Crystal; Symmetry; Functional; Result
intermetallic SrRhAl₄; Cmcm, No. 63; r2SCAN meta-GGA; cell volume V (24 atoms) 470.4 Å³
TaSn2S3Se3; Cm; rev-vdW-DF2; "cell volume V 431.0 Å³; number of formula units Z 2; volume per atom 23.94 Å³"
CrMn2I6; C2/m; r2SCAN+rVV10; "cell volume V 603.1 Å³; number of formula units Z 2"
CoGe2; Pnnm; r2SCAN meta-GGA; "cell volume V (Z = 2) 89.78 Å³; volume per atom 14.96 Å³"
Ge2Si11; Pnma; HSE06 hybrid DFT; "cell volume V 1076 Å³; number of atoms in the cell 52; volume per atom 20.69 Å³"
cadmium mercury zinc selenide (Cd₂HgZnSe₄); I-4, No. 82; Stillinger-Weber (force field); "cell volume V 424.0 Å³; number of atoms in the cell 16"
GaInSe₂Te; R3m, No. 160; DFT-LDA; "cell volume V (hexagonal axes, Z = 3) 359.4 Å³; volume per atom 23.96 Å³"
SiGe; Iba2, No. 45; Tersoff (force field); "cell volume V 313.6 Å³; number of formula units Z 8"